Calculations on TiFe5 (space group Cmmm) with r²SCAN (remark: doubtful) yield an electronic density of states near the Fermi level (within about 0.4 eV) of 0.684 states/eV per atom, a spin polarization P close to the Fermi level of -48.07 % and a maximum site-projected spin moment of 2.609 Bohr magnetons.

Calculations on a neutral Si-site vacancy (V_{Si}) (next to 8 Ni and 1 Pt) in PtNi3Si2 (space group P4mm) (24-atom supercell) with HSE06 yield an electronic density of states near the Fermi level (within about 0.4 eV) of 0.289 states/eV per atom.